DFT results

Within HSE06, SrTlGaP2 [C2/m] is found to have a volume of the unit cell (20 atoms) of 498.3 Å³ and a volume per atom of 24.92 Å³.
La2PdCuAs2O2 [P-4m2] was studied in r²SCAN, where its volume of the unit cell equals 146.9 Å³ and its number of formula units Z equals 1.
Within r²SCAN, LiGaF4 [Cmmm] is found to have a volume of the unit cell (Z = 2) of 124.8 Å³.
NbNiCuIn [F-43m] was studied in HSE06, where its volume of the unit cell equals 237.7 Å³ and its number of formula units Z equals 4.
GaTaO4 [Cmmm] was studied in HSE06, where its volume of the unit cell (12 atoms) equals 130.6 Å³.
ZrRuCoGa [F-43m] was studied in LDA, where its volume of the unit cell equals 222.1 Å³, its number of formula units Z equals 4 and its volume per atom equals 13.88 Å³.
Rb2NaMnH6 [P-3m1] was studied in HSEsol, where its volume of the unit cell equals 170.7 Å³, its number of formula units Z equals 1 and its volume per atom equals 17.07 Å³.
Within PBEsol, Ga3AlN3As [Pm] is found to have a volume of the unit cell of 108.0 Å³ and a number of atoms in the cell of 8.
Within r²SCAN, VNi5Si3 [Pnma] is found to have a volume of the unit cell of 414.4 Å³ and a number of formula units Z of 4.
Within LDA, Cs2PbClF6 [Fm-3m] is found to have a volume of the unit cell (Z = 4) of 806.9 Å³.
PdHgPb4 [I422] was studied in PBE, where its volume of the unit cell (12 atoms) equals 326.1 Å³.
Within r²SCAN, Th4Mn6Ge4C3 [Pmmm] is found to have a volume of the unit cell (Z = 1) of 302.6 Å³.
NaC12 [P6/mmm] was studied in GFN1-xTB (tight binding), where its volume of the unit cell (13 atoms) equals 120.1 Å³.
CaZnAl [C2/m] was studied in PBEsol, where its volume of the unit cell (Z = 4) equals 251.4 Å³.
InAlP2 [P3m1] was studied in WC, where its volume of the unit cell equals 91.34 Å³ and its number of formula units Z equals 1.
TiAl3C3 [P6_3/mmc] was studied in MACE-MPA-0 (machine-learned potential), where its volume of the unit cell equals 154.8 Å³ and its number of formula units Z equals 2.
Within HSE06, Pd3CuAu2In6 [R-3] is found to have a volume of the unit cell (hexagonal axes, 36 atoms) of 754.1 Å³.
Be5Ti [P6/mmm] was studied in PBEsol, where its volume of the unit cell (6 atoms) equals 55.58 Å³.
PtSb2 [Fm-3m] was studied in rMS-RPBEl, where its volume of the unit cell (12 atoms) equals 283.3 Å³.
Within LDA, ZnScS2 [R-3m] is found to have a volume of the unit cell (hexagonal axes) of 197.6 Å³ and a number of atoms in the cell of 12.
hcp Cu was studied in MACE-MPA-0 (machine-learned potential), where its volume of the unit cell equals 24.09 Å³ and its number of atoms in the cell equals 2.
Hg6GeTe4S4 [F-43m] was studied in r²SCAN+rVV10, where its volume of the unit cell (Z = 4) equals 1749 Å³.
Pd14PtAg [Amm2] was studied in r²SCAN, where its volume of the unit cell equals 484.5 Å³ and its number of formula units Z equals 2.
FePd2Ag [P4/mmm] was studied in EAM (force field), where its volume of the unit cell equals 58.18 Å³ and its number of atoms in the cell equals 4.
Within PET-MAD-S 1.6 (machine-learned potential), GeSi3 [P-4m2] is found to have a volume of the unit cell of 166.1 Å³, a number of formula units Z of 2 and a volume per atom of 20.76 Å³.
Ti3RuPd4 [P4/mmm] was studied in PBEsol, where its volume of the unit cell equals 117.7 Å³, its number of atoms in the cell equals 8 and its volume per atom equals 14.72 Å³.
Within r²SCAN+D3, CsSb [P212121] is found to have a volume of the unit cell of 747.2 Å³ and a number of formula units Z of 8.
Within r²SCAN, SrPtAs [P-6m2] is found to have a volume of the unit cell of 70.92 Å³ and a number of atoms in the cell of 3.
Mg3Mo2WRh6 [Cmmm] was studied in SOGGA, where its volume of the unit cell (Z = 2) equals 347.6 Å³ and its volume per atom equals 14.48 Å³.
Within HSE06, In2Al2NP3 [C2] is found to have a volume of the unit cell (Z = 2) of 316.2 Å³.
Within PBEsol, Sc3GaN4 [R-3m] is found to have a volume of the unit cell (hexagonal axes) of 256.8 Å³, a number of formula units Z of 3 and a volume per atom of 10.70 Å³.
Within N12, CdSe [R3m] is found to have a volume of the unit cell (hexagonal axes, 24 atoms) of 683.7 Å³ and a volume per atom of 28.49 Å³.